Simulation summary

DFT (PBEsol) gives Au₃Co₃Sn₂ (#166) a unit cell volume (hexagonal axes, 24 atoms) of 394.5 Å³.
r2SCAN+rVV10 gives Cs5H4Br (C2/m) a unit cell volume of 690.6 Å³ and a number of atoms in the cell of 20.
PET-OMat-S (machine-learned potential) predicts that V12Ge3As (Fm-3) has a unit cell volume (64 atoms) of 861.3 Å³ and a volume per atom of 13.46 Å³.
EAM (force field) predicts that MgPd₂Zr (#194) (remark: doubtful: it relaxed to a cell whose proportions differ from the given one's by over 8%) has a unit cell volume (Z = 2) of 153.1 Å³.
HSE06 hybrid DFT predicts that Cd2HgZn2Te5 (R3m) has a unit cell volume (hexagonal axes) of 983.6 Å³, a number of formula units Z of 3 and a volume per atom of 32.79 Å³.
HSE06+D3 gives wurtzite CdS a unit cell volume (4 atoms) of 98.04 Å³ and a volume per atom of 24.51 Å³.
DFT (PBEsol) predicts that scheelite-type EuO₄V has a unit cell volume of 291.9 Å³ and a number of formula units Z of 4.
DFT (PBEsol) predicts that seifertite (O₂Si) (#60) has a unit cell volume of 92.59 Å³ and a number of atoms in the cell of 12.
DFT (PBE) gives OZn (#216) a unit cell volume (8 atoms) of 99.11 Å³.
DFT-LDA predicts that CoMnNi₂ (#12) (remark: doubtful) has a unit cell volume (Z = 2) of 79.27 Å³.
r2SCAN meta-GGA gives NiCuZn (P2/m) a unit cell volume (12 atoms) of 138.6 Å³ and a volume per atom of 11.55 Å³.
MS-B86bl gives As₂S₂Se (#71) a unit cell volume (10 atoms) of 222.3 Å³ and a volume per atom of 22.23 Å³.